1. chalcopyrite ZnSnP2 (I-42d): GGA-PBE volume of the unit cell (Z = 4) 371.7 Å³
2. Rh4VHf3 (I4/mmm): PET-OMat-S (machine-learned potential) cell volume 265.6 Å³, number of formula units Z 2
3. MnNbO4 (Cmmm): GGA-PBE (remark: not the ground state) unit cell volume (Z = 2) 140.1 Å³
4. HgB2C8N8 (P-3m1): MACE-MPA-0+D3(BJ) (machine-learned potential) cell volume V 357.8 Å³, number of formula units Z 1
5. TiZr6GeO16 (C2): MACE-MPA-0 (machine-learned potential) unit cell volume (Z = 2) 552.4 Å³, volume per atom 11.51 Å³
6. CuLaSrO4 (I4mm): HSE unit-cell volume 182.4 Å³, number of atoms in the cell 14
7. NbBiSr2O6 (P4/mmm): SevenNet-l3i5 (machine-learned potential) conventional cell volume (10 atoms) 156.2 Å³, volume per atom 15.62 Å³
8. YSeO3Br (Pnma): r²SCAN unit cell volume 466.1 Å³, number of formula units Z 4, volume per atom 19.42 Å³
9. BN (Fmm2): GFN1-xTB (tight binding) unit cell volume 74.28 Å³, number of formula units Z 4
10. A15 PtMo3: HSE cell volume V (Z = 2) 122.1 Å³, volume per atom 15.27 Å³
11. LiVO5P (P1): r2SCAN+U+rVV10 cell volume 166.7 Å³, number of formula units Z 2
12. Au3Ti2 (I4/mmm): EAM (force field) (remark: doubtful: it relaxed to a cell whose proportions differ from the given one's by over 8%) cell volume (Z = 2) 179.4 Å³, volume per atom 17.94 Å³
13. GeBi2Te4 (R-3m): LDA cell volume V (hexagonal axes) 650.4 Å³, number of atoms in the cell 21
14. SiC (I-4): PET-OMAD-S (machine-learned potential) volume of the conventional unit cell 214.0 Å³, number of formula units Z 10
15. IrCo3Mo12 (Fm-3): SevenNet-0 (machine-learned potential) conventional cell volume 961.4 Å³, number of formula units Z 4
16. In2Pd2RuMg3Ge (Amm2): PET-OMat-S (machine-learned potential) cell volume 326.2 Å³, number of atoms in the cell 18
17. Pb3S2Br2 (C2/m): GGA-PBEsol conventional cell volume 446.6 Å³, number of formula units Z 2
18. CuPt-ordered GaP0.5As0.5: PET-OMat-S (machine-learned potential) conventional cell volume (hexagonal axes, 12 atoms) 267.6 Å³
19. NbHfSi2O7 (C2): r²SCAN cell volume V 260.4 Å³, number of formula units Z 2
20. Sn3GaMg4 (Pmm2): r²SCAN cell volume 190.6 Å³, number of atoms in the cell 8
21. WSnSe4 (Imma): PET-OMAD-S (machine-learned potential) cell volume V 601.8 Å³, number of formula units Z 4, volume per atom 25.08 Å³
22. ZnPdLa3 (C2/m): r²SCAN conventional cell volume 548.9 Å³, number of formula units Z 4
23. PdGdSi (Pnma): r²SCAN unit-cell volume 230.3 Å³, number of atoms in the cell 12
24. Ba3GaO5 (I4/mcm): r²SCAN volume of the unit cell (Z = 4) 619.2 Å³
25. Nb2SrO4 (Pbcm): HSE volume of the conventional unit cell (Z = 4) 370.7 Å³, volume per atom 13.24 Å³
26. InZnSc2 (Fm-3m): r²SCAN conventional cell volume 327.7 Å³, number of atoms in the cell 16, volume per atom 20.48 Å³
27. ordered SrS0.2Se0.8 (Immm): GGA-PBEsol unit cell volume (20 atoms) 581.8 Å³, volume per atom 29.09 Å³
28. LaAsS (Pnma): r²SCAN conventional cell volume (Z = 8) 583.0 Å³
29. Ti4C3N (Pm-3m): PET-OMAD-S (machine-learned potential) unit cell volume (Z = 1) 77.72 Å³
30. GaPd2Cu (Fm-3m): r2SCAN+rVV10 volume of the conventional unit cell 216.5 Å³, number of atoms in the cell 16
31. AsSeI (P2_1/c): SCAN conventional cell volume 378.7 Å³, number of atoms in the cell 12, volume per atom 31.56 Å³
32. KBrF6 (R-3m): LDA conventional cell volume (hexagonal axes, 24 atoms) 348.8 Å³, volume per atom 14.53 Å³